Calculated properties

crystal; theory; remark; result
I41/amd TiO2(101) on R-3c Ba3W2O9(01-12); r²SCAN+rVV10 with HSE06 band edges; -; "valence offset (film less substrate) -0.21 eV; conduction offset (film less substrate) -1.54 eV"
BaGeO3(001) deposited on InGaN2(110) [wurtzite (10-10)]; r²SCAN+rVV10 with HSE06 band edges; -; "valence offset (film less substrate) -2.40 eV; conduction offset (film less substrate) 1.51 eV"
Cr2O3(01-12) deposited on AlGa3N4(010) [wurtzite (11-20)]; r²SCAN+rVV10 with HSE06 band edges; -; "valence offset (film less substrate) -0.38 eV; conduction offset (film less substrate) 0.44 eV"
trigonal Si3N4(10-10) deposited on ZnSnF6(01-12); r²SCAN+rVV10 with HSE06 band edges; -; "valence offset (film less substrate) 2.38 eV; conduction offset (film less substrate) 2.19 eV"
Pnma YCuS2(100) on I41/a CaZnF4(101); r²SCAN+rVV10 with HSE06 band edges; -; "valence offset (film less substrate) 4.99 eV; conduction offset (film less substrate) -0.18 eV"
MgGeAs2(101) deposited on AgGaSe2(101), coincidence cell 2; r²SCAN+rVV10 with HSE06 band edges; this method missed its lab check; "valence offset (film less substrate) 0.41 eV; conduction offset (film less substrate) 0.54 eV"
LiF(100) deposited on tetragonal ZrO2(001), coincidence cell 2; r²SCAN+rVV10 with HSE06 band edges; -; "valence offset (film less substrate) -1.48 eV; conduction offset (film less substrate) 4.68 eV"
P4/nmm PrOI(001) on I-42d CaGeN2(100); r²SCAN+rVV10 with HSE06 band edges; 4f levels left out; "valence offset (film less substrate) -1.85 eV; conduction offset (film less substrate) -1.54 eV"
F-43m NbFeSb(110) on Ima2 Sr2In2O5(100), fit 2; r²SCAN+rVV10 with HSE06 band edges; -; "valence offset (film less substrate) 0.469 eV; conduction offset (film less substrate) -0.573 eV"
CaTiO3(001) deposited on CeO2(110); r²SCAN+rVV10 with HSE06 band edges; -; "valence offset (film less substrate) -0.96 eV; conduction offset (film less substrate) -0.51 eV"
Tl2PtCl6(100) deposited on HfO2(001) (Pbca); r²SCAN+rVV10 with HSE06 band edges; -; "valence offset (film less substrate) 1.30 eV; conduction offset (film less substrate) -2.15 eV"
MgO(100) deposited on KZnF3(100); r²SCAN+rVV10 with HSE06 band edges; -; "valence offset (film less substrate) 1.80 eV; conduction offset (film less substrate) 2.11 eV"
I41/a AgTcO4(001) on F-43m BN(100); r²SCAN+rVV10 with HSE06 band edges; -; "valence offset (film less substrate) -0.59 eV; conduction offset (film less substrate) -3.87 eV"
hexagonal MoS2(0001) deposited on MgAl2O4(111); r²SCAN+rVV10 with HSE06 band edges; -; "valence offset (film less substrate) 0.42 eV; conduction offset (film less substrate) -5.41 eV"
NaCl(100) deposited on Sc2O3(110); r²SCAN+rVV10 with HSE06 band edges; -; "valence offset (film less substrate) -0.761 eV; conduction offset (film less substrate) 0.239 eV"
F-43m AlSb(110) on I-42d AgGaS2(101); r²SCAN+rVV10 with HSE06 band edges; -; "valence offset (film less substrate) 1.13 eV; conduction offset (film less substrate) 0.412 eV"
C2/m Ga4GeO8(001) on Fd-3m C(110); r²SCAN+rVV10 with HSE06 band edges; -; "valence offset (film less substrate) -1.58 eV; conduction offset (film less substrate) -2.64 eV"
SnO(001) deposited on WO3(001); r²SCAN+rVV10 with HSE06 band edges; -; "valence offset (film less substrate) 1.89 eV; conduction offset (film less substrate) 0.470 eV"
cubic C(110) deposited on Si2CN4(100); r²SCAN+rVV10 with HSE06 band edges; -; valence offset (film less substrate) 1.36 eV
Y2O3(110) deposited on BP(110); r²SCAN+rVV10 with HSE06 band edges; -; "valence offset (film less substrate) -2.58 eV; conduction offset (film less substrate) 1.15 eV"
PbZrO3(100) deposited on CuAlTe2(110), coincidence cell 2; r²SCAN+rVV10 with HSE06 band edges; -; "valence offset (film less substrate) -1.12 eV; conduction offset (film less substrate) 0.307 eV"
P42/mnm MgF2(110) on F-43m SiC(110); r²SCAN+rVV10 with HSE06 band edges; -; "valence offset (film less substrate) -5.51 eV; conduction offset (film less substrate) 1.89 eV"
InSb(100) deposited on AgInTe2(001), coincidence cell 2; r²SCAN+rVV10; not checked against measurements; "valence offset (film less substrate) 0.03 eV; conduction offset (film less substrate) -0.48 eV"
CaNb2O6(010) deposited on BiAlO3(11-20); r²SCAN+rVV10 with HSE06 band edges; -; valence offset (film less substrate) -1.00 eV
InGaO3(11-20) deposited on FeAs2(101); r²SCAN+rVV10 with HSE06 band edges; -; "valence offset (film less substrate) -2.73 eV; conduction offset (film less substrate) -0.761 eV"
Rb2HgO2(001) deposited on AgIn5Se8(001); r²SCAN+rVV10 with HSE06 band edges; -; "valence offset (film less substrate) 0.697 eV; conduction offset (film less substrate) 2.91 eV"
Pm-3m PbTiO3(110) on F-43m AlSb(110), fit 2; r²SCAN+rVV10 with HSE06 band edges; -; "valence offset (film less substrate) -1.76 eV; conduction offset (film less substrate) -0.604 eV"
I4/mcm RbN3(001) on F-43m InAs(100); r²SCAN+rVV10 with HSE06 band edges; -; "valence offset (film less substrate) -1.76 eV; conduction offset (film less substrate) 3.51 eV"
F-43m CuBr(110) on P-4m2 AlGaAs2(100) [zincblende (110)]; r²SCAN+rVV10 with HSE06 band edges; not checked against measurements; "valence offset (film less substrate) -0.69 eV; conduction offset (film less substrate) -0.25 eV"
BaMoO4(001) deposited on MoSe2(0001); r²SCAN+rVV10 with HSE06 band edges; -; "valence offset (film less substrate) -2.66 eV; conduction offset (film less substrate) 1.47 eV"
P63/mmc YCuO2(11-20) on P4/nmm PrOI(001); r²SCAN+rVV10 with HSE06 band edges; 4f levels left out; "valence offset (film less substrate) 2.31 eV; conduction offset (film less substrate) 1.92 eV"
Rb2SnCl6(110) deposited on Lu2Ti2O7(110); r²SCAN+rVV10 with HSE06 band edges; -; "valence offset (film less substrate) -0.818 eV; conduction offset (film less substrate) -1.31 eV"